Calculated properties

MoCo3 (space group I4/mmm), on the lattice of MoPt3 | r2SCAN meta-GGA (remark: doubtful; without LO-TO splitting) | highest Γ-point phonon frequency: 158 1/cm
Ta2NiTeSe4 (space group Cmcm) | r2SCAN+rVV10 | N(EF) including spin-orbit coupling: 0.22 per eV per atom
V3W3Ge2 (space group R32) | r2SCAN meta-GGA | volume-normalized absorption cross section of a small nanosphere in water (400–700 nm): 8.9 μm²/μm³ | volume-normalized absorption cross section of a small nanosphere in water (700–1350 nm): 3.1 μm²/μm³
SrMnFeP2 (space group I-4m2) | r2SCAN meta-GGA | average Sr Bader charge: 1.46 e | average Mn Bader charge: 0.79 e | average Fe Bader charge: 0.47 e | average P Bader charge: -1.36 e
NbRu(111)/AlN(10-10) junction, coincidence cell 2 | r2SCAN+rVV10 | shortest nearest-neighbour distance across the interface: 2.08 Å | potential step due to the interface dipole: 0.428 eV
2H-GdI2 | r2SCAN+rVV10 | theoretical energy band gap: 0.8 eV
KFeTiS3 (space group Cmcm) | r2SCAN meta-GGA | density of states effective mass for electrons: 3.5 m₀ | Nc at 300 K: 1.7e+20 per cm³ | energy offset of the next same-spin conduction band: 0.00 eV | effective mass of a hole (m*h): 1.2 m₀ | density-of-states mass md* for holes: 5.0 m₀ | valence band effective density of states Nv at 300 K: 2.8e+20 per cm³
Ti3GeC (space group Cmcm) | r2SCAN meta-GGA | Vzz at the Ge nucleus: 8.08 ×10²¹ V/m² | (Vxx − Vyy)/Vzz at the Ge site: 0.59 | magnitude of e²qQ/h at the Ge site: 38.3 MHz | position of the highest-frequency peak in the germanium NQR spectrum: 6.20 MHz | Vzz at the C nucleus: -0.11 ×10²¹ V/m² | (Vxx − Vyy)/Vzz at the C site: 0.31
HfTi2AuN (space group P4/mmm) | r2SCAN meta-GGA | colour parameter L*: 76 | colour parameter a*: 3 | color parameter b*: -3 | C* value in CIELAB color space: 4
Rb3CdB5O10 (space group P21/c) | r2SCAN meta-GGA | shear modulus of elasticity: 9.3 GPa | Young modulus: 25.4 GPa | Poisson's ratio σ: 0.37 | D_calc: 3.38 g cm⁻³ | bulk modulus −V(∂P/∂V): 30.6 GPa | Ranganathan–Ostoja-Starzewski anisotropy index: 3.7
LiV3O8 (space group P21/m) | revPBE | ΔHf: -2.2 eV atom⁻¹
Y3Ni4Al2 (space group C2/m) | r2SCAN meta-GGA | DOS at the Fermi level: 0.59 per eV per atom
Cs4Zn3CdAs4 (space group I-42m) | DFT-LDA (remark: doubtful: it includes the strain energy of another functional's geometry) | formation energy referenced to the P4/nmm phases of CsCdAs and CsZnAs: 9.383 meV/atom
C11H24Cl6In2Te2 (space group P-1) | r2SCAN+rVV10 (remark: doubtful: it includes the strain energy of another functional's geometry) | ΔHf: -0.4 eV atom⁻¹
Y3Ni (space group Pnma) | r2SCAN meta-GGA | bulk modulus K: 52 GPa
HgGeS (space group Pmmn) | r2SCAN + SOC (remark: The undoped crystal's own electrons and holes change the coefficient by 10 μV/K or more up to 10²⁰ per cm³ at 300 K, up to 10²⁰ at 600 K and up to 10²⁰ at 900 K, and the second set's often at heavier doping and lower temperature too. Those values, of which some even have their sign reversed, hang on the overlap, and on giving electrons and holes the same relaxation time. r2SCAN can close a real gap. HSE06 gives these bands no gap) | intrinsic Scc(300 K): -2 uV/K | intrinsic Scc(600 K): -7 uV/K | intrinsic Scc(900 K): -23 uV/K
SrPTe3 (space group P21/c), sulfur substitutional on phosphorus | DD-RSH-CAM | transition level (+/−) above Ev: 1.29 eV | transition level (+/−) below Ec: 0.65 eV | double acceptor level (−/2−) above Ev: 1.71 eV | double acceptor level (−/2−) below Ec: 0.24 eV | triple acceptor level (2−/3−) above Ev: 1.78 eV | triple acceptor level (2−/3−) below Ec: 0.16 eV
Sr2SmCu2NbO8 (space group I4/mcm) | r2SCAN meta-GGA | B/G: 1.81 | longitudinal sound velocity vL: 6.26 km/s | transverse speed of sound: 3.53 km/s | average sound velocity: 3.92 km/s | T_Debye: 504 K | amorphous limit of the lattice thermal conductivity: 1.4 W/(m K)
Ag2HgGeS4 (space group I-4) | r2SCAN meta-GGA | bulk modulus K: 60 GPa
BaSrCl2Br2 (space group P4mm) | r2SCAN meta-GGA | average ε∞: 2.942 | polarization-averaged long-wavelength refractive index: 1.715 | Δn (ne − no): -0.003
In2NpCl3F3 (space group Amm2) | r2SCAN meta-GGA | magnetization: 0.17 T
Rb2CdMnF6 (space group Fm-3m) | HSE06 hybrid DFT | theoretical energy band gap: 3.8 eV
Hf5In2 (space group C2/m) | HSE12s | DOS near EF (about ±0.2 eV): 0.726 states/eV per atom
Cu2WO4 (space group P-1) | r2SCAN shifted to the HSE06 gap | theoretical absorption threshold measured from the band-gap energy: 0.05 eV | direct absorption onset at α = 10 μm⁻¹: 2.87 eV | direct contribution to the absorption coefficient at 589 nm: 0.00 per μm | ideal PCE at 0.5 μm absorber thickness (direct transitions only): 14.4 %